Simulation summary

Compound; Method; E_rel (start = 0) [eV]
Si: the Si(001) surface with 2 N, 1 O and 1 H added, and 1 Si removed, structure 98a5ab; r2SCAN meta-GGA; -0.09
SiC: 4H-SiC with 2 N and 1 H added, and 3 C removed, in charge state +1, structure a0f091; PBEsol; -1.95
TiN: the TiN(001) surface with 1 O, 1 Si, 2 Ti and 2 H added, and 1 N removed, structure f0c7b1; r2SCAN meta-GGA; -3.07
InSe: monolayer InSe with 3 S added and 1 Se removed, structure aab9be; PBEsol; 0.30
BN: monolayer hexagonal BN with 1 Al and 4 C added, and 1 B removed, structure 01281e; PBEsol; 0.21
Ge: germanium with 4 O and 1 Sn added, and 1 Ge removed, structure 93d648; PBEsol; -1.56
GaN: GaN with 1 O added, and 1 Ga and 1 N removed, in charge state −1, structure 6738b8; PBEsol; -1.10
AlN: AlN with 5 N added, in charge state +2, structure fe63ff; PBEsol; -0.63
HfO2: monoclinic HfO2 with 2 N and 1 Si added, and 1 Hf and 1 O removed, structure 00e886; PBEsol; 0.07